| Compound | Symmetry | Method | Remark | Result |
|---|---|---|---|---|
| Ir2In5 | I4/mmm | DFT-r2SCAN | - | total spin moment per formula unit 0.00 μB |
| BiAs | R3m, rhombohedral | rev-vdW-DF2 | - | total magnetic moment 0.00 μB/formula unit |
| FePtCo₂Mn₈ | Pm, monoclinic | DFT-HSE06 | another spin order may be lower | magnetic moment 32.62 μB per formula unit |
| Sc2PtCu | Fm-3m | DFT-PBE | - | net magnetic moment 0.00 μB/formula unit |